Calculated properties

Formula & Symmetry & Theory & Remark & Result \\
\hline
WNb$_{38}$O$_{40}$ & P4 & DFT-r2SCAN & - & ΔE$_{f}$ -2.18 eV per atom \\
Na$_{2}$CsAs & R3m & mBEEF & - & calculated direct band gap 0.513 eV \\
Pd$_{4}$MgCa$_{2}$P$_{3}$ & P-4m2 & DFT-r2SCAN & - & bulk elastic modulus 106 GPa \\
In$_{5}$Y$_{4}$ & P6$_{3}$/mcm & DFT-r2SCAN & - & 450 nm reflectance 55 %; 550 nm reflectance 62 %; 633 nm reflectance 63 %; 650 nm reflectance 63 % \\
LiY4Se5 & I4/m & DFT-r2SCAN & - & dip position in the reflection spectrum 510 nm; reflectance R(λ$_{dip}$) 5 % \\
Co$_{3}$Sc$_{2}$LuC$_{6}$ & C2 & MACE-MPA-0 (machine-learned potential) & - & shear modulus (VRH average) 100.8 GPa; E$_{Hill}$ 255.5 GPa; highest zone-center phonon frequency of the computed cell 1248 1/cm; energy of mixing ΔE$_{mix}$ (reference states: ScCoC$_{2}$ and LuCoC$_{2}$, both in space group Amm2) 9.325 meV per atom; Poisson's ratio (Hill) 0.267; isotropic aggregate V$_{P}$ 6.965 km s⁻¹ \\
YbCs$_{2}$BrCl$_{3}$ & Cmcm & DFT-r2SCAN & - & ΔE$_{f}$ -2.54 eV per atom \\
Ag$_{4}$TeS$_{5}$ & I4/m & DFT-r2SCAN & - & elastic constant C$_{16}$ 2.0 GPa \\
hexagonal Ni$_{3}$N(10-11)/zinc-blende AlSb(110) junction & - & r2SCAN+rVV10 & - & closest atomic contact across the interface 2.34 Å; interface dipole 0.11 eV \\
Mo$_{3}$Al/a-SiO$_{2}$ gate stack & - & r2SCAN with HSE06 band edges & a learned potential made the glass; doubtful & E$_{F}$ − E$_{v}$ at the interface 5.252 eV \\
Li4Hg & I4/m & DFT-r2SCAN & - & main component V$_{zz}$ of the EFG tensor at Li 0.06 ×10²¹ V/m²; Li quadrupolar coupling magnitude 0.058 MHz; highest-frequency Li NQR line 0.030 MHz \\
AlNb$_{5}$As$_{2}$ & I4/mcm & DFT-r2SCAN & - & main component V$_{zz}$ of the EFG tensor at Al 0.69 ×10²¹ V/m²; quadrupole asymmetry parameter for aluminum 0.00; Al quadrupolar coupling magnitude 2.45 MHz; highest-frequency Al NQR line 0.734 MHz; main component V$_{zz}$ of the EFG tensor at As 11.0 ×10²¹ V/m²; quadrupole asymmetry parameter for arsenic 0.46 \\